r2SCAN with HSE06 band edges run on Ba3Y2O6 (I4/mmm), La substitutional on Ba, Wyckoff position 2a (0, 0, 0) (remark: further charges may be stable) finished: number of unpaired electrons (q = +1) = 0.00, number of unpaired electrons (q = 0) = 1
r2SCAN with HSE06 band edges run on BaTaF7 (Pa-3), La substitutional on Ba, Wyckoff 4b, (x, y, z) = (0.5, 0.5, 0.5) (remark: further charges may be stable) finished: number of unpaired electrons (q = +1) = 0.00, number of unpaired electrons (q = 0) = 1
r2SCAN with HSE06 band edges run on KCaF3 (Pnma), interstitial K (remark: further charges may be stable) finished: number of unpaired electrons (q = +1) = 0.00, number of unpaired electrons (q = 0) = 1
r2SCAN with HSE06 band edges run on Pb2(BO3)Br (P321), Br interstitial finished: number of unpaired electrons (q = 0) = 1, number of unpaired electrons (q = -1) = 0.00
r2SCAN with HSE06 band edges run on gallium vanadate (C2/m), Mo substitutional on vanadium (remark: further charges may be stable) finished: number of unpaired electrons (q = +1) = 0.00, number of unpaired electrons (q = 0) = 1
r2SCAN with HSE06 band edges run on Ca2Ge3O8 (C2/m), N substitutional on O, on the 4i (0.1, 0, 0.4) site (remark: further charges may be stable) finished: number of unpaired electrons (q = 0) = 1, number of unpaired electrons (q = -1) = 0.00
r2SCAN with HSE06 band edges run on BaSr2F6 (I4/mmm), La on Ba's site (remark: further charges may be stable) finished: number of unpaired electrons (q = +1) = 0.00, number of unpaired electrons (q = 0) = 1
r2SCAN with HSE06 band edges run on cadmium cyanamide (R-3m), O substitutional on N finished: number of unpaired electrons (q = +1) = 0.00, number of unpaired electrons (q = 0) = 1, number of unpaired electrons (q = -1) = 0.00
r2SCAN with HSE06 band edges run on Sr2MgTeO6 (C2/m), Mg-on-Te antisite (remark: further charges may be stable) finished: number of unpaired electrons (q = 0) = 4, number of unpaired electrons (q = -1) = 3, number of unpaired electrons (q = -2) = 2, number of unpaired electrons (q = -3) = 1, number of unpaired electrons (q = -4) = 0.00
r2SCAN with HSE06 band edges run on barium pentatitanate (P21/c), O vacancy, Wyckoff 4e, x = 0.48, y = 0.24, z = 0.24 (remark: further charges may be stable) finished: number of unpaired electrons (q = +2) = 0.00, number of unpaired electrons (q = +1) = 1
r2SCAN+rVV10 with HSE06 band edges run on ordered RbSbSe1.5S0.5 (P1), Sn substitutional on Sb, Wyckoff position 1a (0.73, 0.26, 0.47) finished: number of unpaired electrons (q = +1) = 0.00, number of unpaired electrons (q = 0) = 1, number of unpaired electrons (q = -1) = 0.00
r2SCAN with HSE06 band edges run on Ba2Si5N8 (Pmn21), N-on-Si antisite, Wyckoff position 2a (0, 0.95, 0.69) (remark: further charges may be stable) finished: number of unpaired electrons (q = +1) = 0.00, number of unpaired electrons (q = 0) = 1, number of unpaired electrons (q = -1) = 0.00
r2SCAN with HSE06 band edges run on monoclinic lanthanum niobate, Nb interstitial finished: number of unpaired electrons (q = +5) = 0.00, number of unpaired electrons (q = +4) = 1, number of unpaired electrons (q = +3) = 0.00, number of unpaired electrons (q = +2) = 1, number of unpaired electrons (q = +1) = 0.00, number of unpaired electrons (q = 0) = 1
r2SCAN with HSE06 band edges run on hexagonal lithium peroxide, C substitutional on O (remark: further charges may be stable) finished: number of unpaired electrons (q = +1) = 1, number of unpaired electrons (q = 0) = 0.00, number of unpaired electrons (q = -2) = 0.00
r2SCAN with HSE06 band edges run on orthorhombic magnesium germanium nitride (Pna21), C substitutional on N, Wyckoff position 4a (0.1, 0.14, 0.41) finished: number of unpaired electrons (q = +1) = 2, number of unpaired electrons (q = 0) = 1, number of unpaired electrons (q = -1) = 0.00
r2SCAN with HSE06 band edges run on Pb2SmAl3O8 (Pn-3m), O vacancy, site 8e at 0.14 0.14 0.14 (remark: The perfect crystal gains by a distortion that a defect or a carrier set off in another calculation, so it is probably unstable at 0 K, and these numbers are for the undistorted form) finished: number of unpaired electrons (q = +2) = 0.00, number of unpaired electrons (q = +1) = 1, number of unpaired electrons (q = 0) = 0.00, number of unpaired electrons (q = -1) = 1
r2SCAN with HSE06 band edges run on Ba2Mg3F10 (C2/m), interstitial Mg (remark: further charges may be stable) finished: number of unpaired electrons (q = +2) = 0.00, number of unpaired electrons (q = +1) = 1, number of unpaired electrons (q = 0) = 0.00
r2SCAN+rVV10 with HSE06 band edges run on ordered AlSb0.75As0.25 (P-43m), Co substitutional on Al finished: number of unpaired electrons (q = 0) = 2, number of unpaired electrons (q = -1) = 3
r2SCAN with HSE06 band edges run on barium magnesium fluoride (Cmc21), Li substitutional on Mg finished: number of unpaired electrons (q = +1) = 0.00, number of unpaired electrons (q = 0) = 1, number of unpaired electrons (q = -1) = 0.00
r2SCAN with HSE06 band edges run on β-gallium oxide (C2/m), Mo substitutional on Ga, on the 4i (0.09, 0, 0.29) site (remark: further charges may be stable) finished: number of unpaired electrons (q = +3) = 0.00, number of unpaired electrons (q = +2) = 1, number of unpaired electrons (q = +1) = 2
r2SCAN with HSE06 band edges run on SrBe2N2 (I4/mcm), Mn substitutional on Be (remark: further charges may be stable) finished: number of unpaired electrons (q = 0) = 3
r2SCAN with HSE06 band edges run on V2Te2O9 (P21/c), O vacancy, Wyckoff 4e, x = 0.19, y = 0.64, z = 0.95 (remark: further charges may be stable) finished: number of unpaired electrons (q = +2) = 0.00, number of unpaired electrons (q = +1) = 1
r2SCAN with HSE06 band edges run on CdGaPS (R3m), Eu substitutional on Cd finished: number of unpaired electrons (q = +1) = 6, number of unpaired electrons (q = 0) = 7
r2SCAN with HSE06 band edges run on chalcopyrite silver aluminum selenide, As substitutional on Se finished: number of unpaired electrons (q = +1) = 0.00, number of unpaired electrons (q = 0) = 1, number of unpaired electrons (q = -1) = 0.00